orthorhombic HfVO₄ [Cmmm, orthorhombic]; r2SCAN; volume of the conventional unit cell 134.1 Å³; number of atoms in the cell 12
La2Cu3AlSn4 [P-4m2]; LDA; volume of the conventional unit cell (Z = 1) 208.1 Å³; volume per atom 20.81 Å³
hcp Tl; PET-OMat-S (machine-learned potential); volume of the conventional unit cell (2 atoms) 63.06 Å³
Sc5HfCu4 [P4/mmm]; HSE06; volume of the conventional unit cell 186.7 Å³; number of formula units Z 1; volume per atom 18.67 Å³
Ru2Al3 [I4/mmm]; r2SCAN-L; volume of the conventional unit cell (Z = 2) 135.8 Å³
CoSbSe [Pmn21]; r2SCAN+D3; volume of the conventional unit cell 219.1 Å³; number of atoms in the cell 12
L12 Pt3Ag [Pm-3m]; PET-MAD-S 1.6 (machine-learned potential); volume of the conventional unit cell (4 atoms) 62.69 Å³
Ba2LaCu2VO8 [P4/mmm]; r2SCAN; volume of the conventional unit cell (14 atoms) 180.7 Å³; volume per atom 12.90 Å³
cubic Cs₂SiF₆ [Fm3̄m, cubic]; r2SCAN; volume of the conventional unit cell 702.7 Å³; number of atoms in the cell 36
trigonal LiTl₂O₂F₃ [P3̄m1, trigonal]; r2SCAN; volume of the conventional unit cell 146.5 Å³; number of formula units Z 1; volume per atom 18.31 Å³
PbICl3 [C2/m]; r2SCAN+rVV10; volume of the conventional unit cell (20 atoms) 630.0 Å³; volume per atom 31.50 Å³
Zr4BNS2 [P-3m1]; PET-OMat-S (machine-learned potential); volume of the conventional unit cell (Z = 1) 126.0 Å³
orthorhombic K₄BiAsO₅ [Amm2, orthorhombic]; PBEsol+D3; volume of the conventional unit cell (Z = 2) 460.1 Å³
cubic TaAs [Fm3̄m, cubic]; MACE-MPA-0 (machine-learned potential); volume of the conventional unit cell 143.3 Å³; number of formula units Z 4
gamma-TiAl [P4/mmm, tetragonal]; EAM (force field); volume of the conventional unit cell (Z = 1) 33.46 Å³
HfZr2VTe8 [P2/m]; rVV10; volume of the conventional unit cell 362.1 Å³; number of atoms in the cell 12; volume per atom 30.17 Å³
orthorhombic TaNb [Cmme, orthorhombic]; r2SCAN; volume of the conventional unit cell (8 atoms) 144.3 Å³
HP3-SiS₂; r2SCAN; volume of the conventional unit cell 268.3 Å³; number of formula units Z 4
Lu2Se3 [P21/m]; r2SCAN+SOC; volume of the conventional unit cell 248.7 Å³; number of formula units Z 2
orthorhombic C₈H₂Cl₂N₂O₂ [Pnma, orthorhombic]; r2SCAN+rVV10; volume of the conventional unit cell (Z = 4) 859.5 Å³
trigonal BeSe [P3̄m1, trigonal]; r2SCAN+D3(BJ); volume of the conventional unit cell 73.06 Å³; number of atoms in the cell 4
monoclinic Y₄PSe₂S [P2/m, monoclinic]; r2SCAN; volume of the conventional unit cell (8 atoms) 184.2 Å³
hexagonal TiWMo₂Co₁₂ [P6̄m2, hexagonal]; PBEsol; volume of the conventional unit cell (16 atoms) 176.5 Å³; volume per atom 11.03 Å³
orthorhombic Ba₂YAlPo₅ [Cmc2₁, orthorhombic]; r2SCAN+rVV10; volume of the conventional unit cell 1363 Å³; number of formula units Z 4
trigonal Ga₄TeSe₃ [P3m1, trigonal]; vdW-DF-cx; volume of the conventional unit cell 207.4 Å³; number of formula units Z 1
rhombohedral Pt₃Se₈ [R3̄, rhombohedral]; HSE06; volume of the conventional unit cell (hexagonal axes) 683.6 Å³; number of formula units Z 3
trigonal Be₆BN₄ [P3m1, trigonal]; r2SCAN; volume of the conventional unit cell (22 atoms) 149.8 Å³
tetragonal Li₂Zr₂CoIrSn₂ [P4̄m2, tetragonal]; r2SCAN; volume of the conventional unit cell 129.0 Å³; number of atoms in the cell 8
triclinic Sn₃SiS₄Se₄ [P1, triclinic]; PBEsol; volume of the conventional unit cell (12 atoms) 333.7 Å³; volume per atom 27.81 Å³
monoclinic Ta₄Ti₃C₇ [Cm, monoclinic]; PBEsol; volume of the conventional unit cell (28 atoms) 295.7 Å³
orthorhombic Ti₂WAl₃ [Cmmm, orthorhombic]; HSEsol+SOC; volume of the conventional unit cell (Z = 2) 183.4 Å³
orthorhombic ThB₂O₅ [Pmn2₁, orthorhombic]; HSE06; volume of the conventional unit cell (16 atoms) 143.0 Å³; volume per atom 8.940 Å³